Simulation summary

When SiSe in Imma is calculated with DFT-HSE06, the electronic part of the relative permittivity (εel) is 6.10, the refractive index (RI) is 2.47, the linear birefringence is 0.532, the reflectivity below the band gap is 0.179 and the αel is 7.90 Å³ per formula unit.

When CuBe2GaTe4 in I-42m, no. 121 is calculated with r2SCAN and r2SCAN+rVV10, the electronic part of the relative permittivity (εel) is 8.66, the ionic permittivity is 1.58, the refractive index (RI) is 2.94, the linear birefringence is 0.005, the reflectivity below the band gap is 0.243 and the αel is 33.8 Å³ per formula unit.

When Ca2TiSn2O8 in C2/m, no. 12 is calculated with DFT-r2SCAN, the electronic part of the relative permittivity (εel) is 3.85, the ionic permittivity is 12.6, the refractive index (RI) is 1.96, the linear birefringence is 0.227, the reflectivity below the band gap is 0.106 and the αel is 20.1 Å³ per formula unit.

We ran DFT-HSE06 on Cs3SbS4 in Pnma, no. 62 and found that its electronic part of the relative permittivity (εel) is 3.49, its refractive index (RI) is 1.87, its linear birefringence is 0.014, its reflectivity below the band gap is 0.092 and its αel is 31.0 Å³ per formula unit.

When TiMnRuSb in F-43m, no. 216 is calculated with DFT-HSE06, the electronic part of the relative permittivity (εel) is 19.3, the refractive index (RI) is 4.40, the linear birefringence is 0.000, the reflectivity below the band gap is 0.396 and the αel is 11.9 Å³ per formula unit.

When CsBiF6 in R-3, no. 148 is calculated with DFT-r2SCAN, the electronic part of the relative permittivity (εel) is 2.22, the ionic permittivity is 2.89, the refractive index (RI) is 1.49, the linear birefringence is 0.013, the reflectivity below the band gap is 0.039 and the αel is 10.4 Å³ per formula unit.

We ran revPBE on CuN3 in I41/a and found that its electronic part of the relative permittivity (εel) is 2.42.

When Er2Cu2O5 in Pna21, no. 33 is calculated with DFT-HSE06, the electronic part of the relative permittivity (εel) is 4.00, the refractive index (RI) is 2.00, the linear birefringence is 0.108, the reflectivity below the band gap is 0.111 and the αel is 13.6 Å³ per formula unit.